compound  space group  theory  result
SrMgGa  C2/m  r²SCAN  plasma frequency 3.59 eV; rms Fermi velocity 4.82 ×10⁵ m/s; resistivity times mean free path 20.5 ×10⁻¹⁶ Ω m²; lowest plasma frequency 2.64 eV; highest plasma frequency 4.20 eV; resistivity times mean free path along best axis 17.3 ×10⁻¹⁶ Ω m²
orthorhombic Hf₃NiPd₂GaAl₂  Amm2  r²SCAN  plasma frequency 3.07 eV; rms Fermi velocity 5.04 ×10⁵ m/s; resistivity times mean free path 26.7 ×10⁻¹⁶ Ω m²; lowest plasma frequency 0.97 eV; highest plasma frequency 5.12 eV; resistivity times mean free path along best axis 9.66 ×10⁻¹⁶ Ω m²
MoFe2Ni  I-4m2  r²SCAN  plasma frequency 4.36 eV; rms Fermi velocity 3.91 ×10⁵ m/s; resistivity times mean free path 10.9 ×10⁻¹⁶ Ω m²; lowest plasma frequency 3.37 eV; highest plasma frequency 4.78 eV; resistivity times mean free path along best axis 9.16 ×10⁻¹⁶ Ω m²
monoclinic Pd₂CuAg₂  C2/c  r²SCAN  plasma frequency 5.49 eV; rms Fermi velocity 7.49 ×10⁵ m/s; resistivity times mean free path 12.7 ×10⁻¹⁶ Ω m²; lowest plasma frequency 5.36 eV; highest plasma frequency 5.62 eV; resistivity times mean free path along best axis 12.0 ×10⁻¹⁶ Ω m²
rhombohedral Ac₂SI₂  R-3m  r2SCAN+rVV10  plasma frequency 1.69 eV; rms Fermi velocity 3.73 ×10⁵ m/s; resistivity times mean free path 73.2 ×10⁻¹⁶ Ω m²; lowest plasma frequency 0.15 eV; highest plasma frequency 2.07 eV; resistivity times mean free path along best axis 48.9 ×10⁻¹⁶ Ω m²
orthorhombic Pd₈Al₂Sn  Immm  r²SCAN  plasma frequency 5.11 eV; rms Fermi velocity 7.15 ×10⁵ m/s; resistivity times mean free path 14.0 ×10⁻¹⁶ Ω m²; lowest plasma frequency 4.80 eV; highest plasma frequency 5.49 eV; resistivity times mean free path along best axis 12.0 ×10⁻¹⁶ Ω m²
Zr3Cu  Cmcm  r²SCAN  plasma frequency 2.59 eV; rms Fermi velocity 2.20 ×10⁵ m/s; resistivity times mean free path 17.3 ×10⁻¹⁶ Ω m²; lowest plasma frequency 2.33 eV; highest plasma frequency 3.02 eV; resistivity times mean free path along best axis 13.3 ×10⁻¹⁶ Ω m²
tetragonal Sr₂MgCu₃Sb₄  P-4m2  r²SCAN  plasma frequency 4.44 eV; rms Fermi velocity 13.8 ×10⁵ m/s; resistivity times mean free path 34.6 ×10⁻¹⁶ Ω m²; lowest plasma frequency 0.42 eV; highest plasma frequency 5.42 eV; resistivity times mean free path along best axis 23.2 ×10⁻¹⁶ Ω m²
tetragonal Y₂Pt₅Ga  I4mm  r²SCAN  plasma frequency 3.37 eV; rms Fermi velocity 5.27 ×10⁵ m/s; resistivity times mean free path 24.2 ×10⁻¹⁶ Ω m²; lowest plasma frequency 3.31 eV; highest plasma frequency 3.48 eV; resistivity times mean free path along best axis 22.0 ×10⁻¹⁶ Ω m²
hexagonal LaNiSb  P-6m2  r²SCAN  plasma frequency 2.35 eV; rms Fermi velocity 2.93 ×10⁵ m/s; resistivity times mean free path 31.6 ×10⁻¹⁶ Ω m²; lowest plasma frequency 2.03 eV; highest plasma frequency 2.50 eV; resistivity times mean free path along best axis 26.7 ×10⁻¹⁶ Ω m²
orthorhombic Pt₂B  Pnnm  r²SCAN  plasma frequency 5.85 eV; rms Fermi velocity 9.12 ×10⁵ m/s; resistivity times mean free path 13.2 ×10⁻¹⁶ Ω m²; lowest plasma frequency 4.88 eV; highest plasma frequency 6.88 eV; resistivity times mean free path along best axis 9.53 ×10⁻¹⁶ Ω m²
Sr3Ir2In3  Cmcm  r²SCAN  plasma frequency 2.76 eV; rms Fermi velocity 3.43 ×10⁵ m/s; resistivity times mean free path 25.6 ×10⁻¹⁶ Ω m²; lowest plasma frequency 1.42 eV; highest plasma frequency 3.37 eV; resistivity times mean free path along best axis 15.4 ×10⁻¹⁶ Ω m²
monoclinic Ta₂Fe₃Pt₄  C2/m  r²SCAN  plasma frequency 3.33 eV; rms Fermi velocity 3.47 ×10⁵ m/s; resistivity times mean free path 16.9 ×10⁻¹⁶ Ω m²; lowest plasma frequency 2.92 eV; highest plasma frequency 3.76 eV; resistivity times mean free path along best axis 13.4 ×10⁻¹⁶ Ω m²
Co4MnSe8  F-43m  r²SCAN  plasma frequency 1.23 eV; rms Fermi velocity 2.54 ×10⁵ m/s; resistivity times mean free path 99.7 ×10⁻¹⁶ Ω m²; spin polarisation of current 100 %
tetragonal NbPt₉Zn₂  P4/mmm  r²SCAN  plasma frequency 4.05 eV; rms Fermi velocity 3.81 ×10⁵ m/s; resistivity times mean free path 12.6 ×10⁻¹⁶ Ω m²; lowest plasma frequency 3.49 eV; highest plasma frequency 4.31 eV; resistivity times mean free path along best axis 11.0 ×10⁻¹⁶ Ω m²
tetragonal Sc₂NiZn  P4/mmm  r²SCAN  plasma frequency 4.92 eV; rms Fermi velocity 5.15 ×10⁵ m/s; resistivity times mean free path 10.7 ×10⁻¹⁶ Ω m²; lowest plasma frequency 4.38 eV; highest plasma frequency 5.17 eV; resistivity times mean free path along best axis 9.85 ×10⁻¹⁶ Ω m²